Task: estimate the DFT-r2SCAN result for TiNb₂Ir (Ama2).
Answer: perceptual lightness L* 84, a* (CIELAB colour) -1, b* value 2 and C*ab 2

Q: What does DFT-r2SCAN give for MgHfPd₆ (P4/mmm)?
A: The perceptual lightness L* is 81, the a* (CIELAB colour) is -2, the b* value is -7 and the C*ab is 8.

Task: estimate the r2SCAN+rVV10 result for CaLa₂O₂ (I4/mmm).
Answer: perceptual lightness L* 57, a* (CIELAB colour) 10, b* value 23 and C*ab 25

Task: estimate the DFT-r2SCAN result for Ca₂Au₃Ga₄Bi (P-4m2).
Answer: perceptual lightness L* 81, a* (CIELAB colour) 1, b* value 2 and C*ab 2

Task: estimate the DFT-r2SCAN result for Ag₃Zn (P6₃/mmc).
Answer: perceptual lightness L* 96, a* (CIELAB colour) -2, b* value 8 and C*ab 8

Task: estimate the DFT-r2SCAN result for La₂Mg₁₅Ag₂ (R-3m).
Answer: perceptual lightness L* 85, a* (CIELAB colour) 3, b* value 2 and C*ab 4

Q: What does DFT-r2SCAN give for Y₂PdZn (P2₁/m)?
A: The perceptual lightness L* is 79, the a* (CIELAB colour) is 1, the b* value is 11 and the C*ab is 11.

Task: estimate the r2SCAN+rVV10 result for BaLaNi2Sb2 (P-3m1).
Answer: perceptual lightness L* 63, a* (CIELAB colour) 10, b* value 6 and C*ab 12

Task: estimate the DFT-r2SCAN result for CaZnSn (Pnma).
Answer: perceptual lightness L* 80, a* (CIELAB colour) -2, b* value -1 and C*ab 3

Q: What does DFT-r2SCAN give for Y₃Rh₄In₄ (Immm)?
A: The perceptual lightness L* is 82, the a* (CIELAB colour) is -3, the b* value is 4 and the C*ab is 5.

Q: What does DFT-r2SCAN give for Mg₆AuSn (P4/mmm)?
A: The perceptual lightness L* is 89, the a* (CIELAB colour) is 0.00, the b* value is -1 and the C*ab is 1.

Task: estimate the DFT-r2SCAN result for Sr₂Mg₆Si₃ (P-62m).
Answer: perceptual lightness L* 76, a* (CIELAB colour) -4, b* value -2 and C*ab 5

Q: What does DFT-r2SCAN give for Sc₃Pd₂Ga₄ (C2/m)?
A: The perceptual lightness L* is 76, the a* (CIELAB colour) is 1, the b* value is 7 and the C*ab is 7.

Q: What does DFT-r2SCAN give for SrNi₄As₃ (P4/mmm)?
A: The perceptual lightness L* is 76, the a* (CIELAB colour) is 6, the b* value is 15 and the C*ab is 16.

Q: What does DFT-r2SCAN give for YPd₈P₂ (C2/m)?
A: The perceptual lightness L* is 80, the a* (CIELAB colour) is 3, the b* value is 3 and the C*ab is 4.

Task: estimate the DFT-r2SCAN result for CaScAg2 (P4/mmm).
Answer: perceptual lightness L* 77, a* (CIELAB colour) -1, b* value 9 and C*ab 9

Q: What does DFT-r2SCAN give for Nb₂Pd₉Bi (P4/mmm)?
A: The perceptual lightness L* is 82, the a* (CIELAB colour) is 1, the b* value is 2 and the C*ab is 2.

Q: What does DFT-r2SCAN give for Y₃Ag₄Ge₂Si₂ (Immm)?
A: The perceptual lightness L* is 74, the a* (CIELAB colour) is 0.00, the b* value is 0.00 and the C*ab is 0.00.

Task: estimate the DFT-r2SCAN result for La₂IrPd₃Ge₄ (P-4m2).
Answer: perceptual lightness L* 75, a* (CIELAB colour) 3, b* value 5 and C*ab 6

Task: estimate the DFT-r2SCAN result for AuSb2P (Cm).
Answer: perceptual lightness L* 85, a* (CIELAB colour) 2, b* value -2 and C*ab 2

Task: estimate the DFT-r2SCAN result for TbNiIn₂ (Cmcm).
Answer: perceptual lightness L* 77, a* (CIELAB colour) 0.00, b* value 5 and C*ab 5

Task: estimate the DFT-r2SCAN result for La₅Co₂Zn₂ (Cmce).
Answer: perceptual lightness L* 82, a* (CIELAB colour) -1, b* value 3 and C*ab 3

Q: What does DFT-r2SCAN give for YZn₄Si₂ (Cmmm)?
A: The perceptual lightness L* is 83, the a* (CIELAB colour) is 0.00, the b* value is 3 and the C*ab is 3.

Q: What does DFT-r2SCAN give for Sr2Au4Zn2Ga (I4/mmm)?
A: The perceptual lightness L* is 79, the a* (CIELAB colour) is 10, the b* value is -1 and the C*ab is 10.